DFT results

With r²SCAN, we obtain for PrV2O6(IO3) (Pbcm) (T/K = 300) a percentage ratio of third-order to harmonic forces under classical thermal sampling of 15, a four-phonon percentage of the total scattering rate of heat-carrying phonons of 17 and a 100 × κ_C/(κ_P + κ_C) of 25.

With r²SCAN, we obtain for half-Heusler NbFeSb (T/K = 600) a percentage ratio of third-order to harmonic forces under classical thermal sampling of 16, a four-phonon percentage of the total scattering rate of heat-carrying phonons of 6 and a 100 × κ_C/(κ_P + κ_C) of 1.

With r²SCAN, we obtain for Ga4As3N (P-43m) (at 600 K) a percentage ratio of third-order to harmonic forces under classical thermal sampling of 23, a four-phonon percentage of the total scattering rate of heat-carrying phonons of 17 and a 100 × κ_C/(κ_P + κ_C) of 2.

With r²SCAN, we obtain for SmBi2O4Cl (P4/mmm) (T/K = 300) a percentage ratio of third-order to harmonic forces under classical thermal sampling of 15, a four-phonon percentage of the total scattering rate of heat-carrying phonons of 10 and a 100 × κ_C/(κ_P + κ_C) of 3.

Calculations on Ca2CuCoN2 (Pmmm) (T/K = 300) with r²SCAN yield a percentage ratio of third-order to harmonic forces under classical thermal sampling of 18, a four-phonon percentage of the total scattering rate of heat-carrying phonons of 11 and a 100 × κ_C/(κ_P + κ_C) of 2.

With r²SCAN, we obtain for BaAl(BO3)F2 (P63/m) (T/K = 600) a percentage ratio of third-order to harmonic forces under classical thermal sampling of 20, a four-phonon percentage of the total scattering rate of heat-carrying phonons of 19 and a 100 × κ_C/(κ_P + κ_C) of 23.

Calculations on VSe (P63/mmc) (T/K = 600) with r²SCAN yield a percentage ratio of third-order to harmonic forces under classical thermal sampling of 26, a four-phonon percentage of the total scattering rate of heat-carrying phonons of 19 and a 100 × κ_C/(κ_P + κ_C) of 3.